DFT results

ZnRuSbO<sub>6</sub> (space group P4<sub>2</sub>nm, tetragonal) by r2SCAN => volume of the conventional unit cell 198.7 Å³, number of formula units Z 2
LaScO<sub>3</sub> (lanthanum scandate) (space group P3m1, trigonal) by SevenNet-0 (machine-learned potential) => volume of the conventional unit cell 71.28 Å³, number of formula units Z 1
TcBr<sub>3</sub> (technetium tribromide) (space group P-62m, hexagonal) by r2SCAN+rVV10 => volume of the conventional unit cell 218.1 Å³, number of formula units Z 2
ZnHfO<sub>3</sub> (space group Pnma, orthorhombic) by PBEsol => volume of the conventional unit cell (Z = 4) 224.2 Å³